Computed values

We ran r²SCAN on Er4Ra3O9 in R-3 (remark: 4f moments left out) and found that its magnetization M is 0.00 Bohr magnetons per atom.

When VKOF3 in Amm2 is calculated with r²SCAN+rVV10, the magnetization M is 0.00 Bohr magnetons per atom.

We ran r²SCAN+U on NiAsO4 in P3121 (remark: the magnetic order is undecided) and found that its magnetization M is 0.50 Bohr magnetons per atom.

When AlCoCsF6 in C2/m is calculated with r²SCAN+U, the magnetization M is 0.00 Bohr magnetons per atom.

We ran r²SCAN+rVV10 on SnGa2InAu2 in P-4m2 and found that its magnetization M is 0.00 Bohr magnetons per atom.

When ordered Cs0.5Rb0.5CrF3 in P4/m is calculated with r²SCAN+U, the magnetization M is 0.00 Bohr magnetons per atom.

We ran r²SCAN on Ba2TiGeO6 in Fm-3m and found that its magnetization M is 0.00 Bohr magnetons per atom.

We ran GGA-PBEsol on CaCu2Si in P63/mmc and found that its magnetization M is 0.00 Bohr magnetons per atom.